r²SCAN run on LiCo4Si8 (space group Pm-3m) finished: unit-cell volume = 155.0 Å³, number of atoms in the cell = 13, volume per atom = 11.92 Å³
PET-OMat-S (machine-learned potential) run on monoclinic CoHfNi₂Si₄ (space group Pm, No. 6) finished: unit-cell volume (8 atoms) = 105.8 Å³, volume per atom = 13.23 Å³
r²SCAN run on hexagonal RaS₃V (space group P6₃/mmc, No. 194) finished: unit-cell volume = 233.9 Å³, number of atoms in the cell = 10, volume per atom = 23.39 Å³
PET-MAD-S 1.6 (machine-learned potential) run on trigonal Cu₂Ga₂LaY (space group P3̄m1, No. 164) finished: unit-cell volume (Z = 1) = 124.2 Å³
r²SCAN run on MgSiAs2 (space group P-42c) finished: unit-cell volume (16 atoms) = 373.9 Å³
r²SCAN run on tetragonal F₂Rb (space group I4/mmm, No. 139) finished: unit-cell volume = 237.0 Å³, number of atoms in the cell = 12
BEEF-vdW run on tetragonal Ga₂GeSe (space group I4̄2d, No. 122) finished: unit-cell volume (16 atoms) = 407.8 Å³
MACE-MPA-0 (machine-learned potential) run on La2Pd3 (space group Immm) finished: unit-cell volume (Z = 2) = 232.3 Å³, volume per atom = 23.23 Å³
GGA-PBEsol run on HfTiGe2O8 (space group Pm) finished: unit-cell volume = 201.9 Å³, number of formula units Z = 1
MACE-MPA-0 (machine-learned potential) run on monoclinic CaO₆Zn₅ (space group Cm, No. 8) finished: unit-cell volume = 317.7 Å³, number of formula units Z = 2
r2SCAN+SOC run on orthorhombic GaPtSrY (space group Amm2, No. 38) finished: unit-cell volume = 208.5 Å³, number of atoms in the cell = 8, volume per atom = 26.06 Å³
r²SCAN run on monoclinic As₂P₃Y (space group P2₁/m, No. 11) finished: unit-cell volume = 260.2 Å³, number of atoms in the cell = 12
SevenNet-l3i5 (machine-learned potential) run on rhombohedral Lu₆O₁₂Te (space group R3̄, No. 148) finished: unit-cell volume (hexagonal axes, 57 atoms) = 737.2 Å³
PET-OMat-S (machine-learned potential) run on Co3Ga2In2 (space group R-3m) finished: unit-cell volume (hexagonal axes) = 321.7 Å³, number of formula units Z = 3, volume per atom = 15.32 Å³
GGA-PBEsol run on tetragonal Nb₃Ti (space group P4/mmm, No. 123) finished: unit-cell volume = 68.88 Å³, number of formula units Z = 1
SevenNet-l3i5 (machine-learned potential) run on trigonal Al₂O₆ScY (space group P3̄m1, No. 164) finished: unit-cell volume = 113.1 Å³, number of formula units Z = 1
rVV10 run on monoclinic ClI₂Sc (space group C2/m, No. 12) finished: unit-cell volume (16 atoms) = 565.9 Å³, volume per atom = 35.37 Å³
HSE run on ε1-copper germanide finished: unit-cell volume = 102.0 Å³, number of formula units Z = 2
r²SCAN run on orthorhombic La₂NiP (space group Cmcm, No. 63) finished: unit-cell volume = 421.9 Å³, number of atoms in the cell = 16, volume per atom = 26.37 Å³
r²SCAN run on MgRh6Ir (space group Fm-3m) finished: unit-cell volume (Z = 4) = 444.8 Å³, volume per atom = 13.90 Å³
rVV10 run on monoclinic SSe₃Sn₄ (space group Pm, No. 6) finished: unit-cell volume = 224.9 Å³, number of formula units Z = 1
optB88-vdW run on trigonal LiNaNb₂S₄ (space group P3̄m1, No. 164) finished: unit-cell volume = 136.6 Å³, number of formula units Z = 1
DFT-LDA run on orthorhombic Al₂Ga₃InP₆ (space group Pmm2, No. 25) finished: unit-cell volume (12 atoms) = 247.4 Å³
GGA-PBEsol run on orthorhombic IrO₄W (space group Cmmm, No. 65) finished: unit-cell volume = 131.9 Å³, number of atoms in the cell = 12, volume per atom = 10.99 Å³
GGA-PBEsol run on orthorhombic TaV₅ (space group Cmmm, No. 65) finished: unit-cell volume (Z = 2) = 165.4 Å³, volume per atom = 13.78 Å³
r²SCAN run on Nb5Se4 (space group I4/m) finished: unit-cell volume = 340.9 Å³, number of atoms in the cell = 18, volume per atom = 18.94 Å³
GGA-PBEsol run on orthorhombic AlCoIrTi (space group Pmmm, No. 47) finished: unit-cell volume (Z = 1) = 52.73 Å³
optPBE-vdW run on orthorhombic ordered HgS₀.₅Te₀.₅ (space group Fdd2, No. 43) finished: unit-cell volume (32 atoms) = 1027 Å³
r²SCAN run on YSc6Zr3 (space group P21/m) finished: unit-cell volume (Z = 2) = 505.8 Å³
rigid-ion Morse (force field) run on monoclinic O₈SnSr₄Ti (space group C2/m, No. 12) (remark: doubtful) finished: unit-cell volume (28 atoms) = 403.3 Å³
r2SCAN+rVV10 run on triclinic BInSe₅Sn (space group P1̄, No. 2) finished: unit-cell volume = 800.6 Å³, number of atoms in the cell = 32
PET-OMat-S (machine-learned potential) run on monoclinic Ca₅Se₆Sr (space group C2/m, No. 12) finished: unit-cell volume = 656.2 Å³, number of atoms in the cell = 24, volume per atom = 27.34 Å³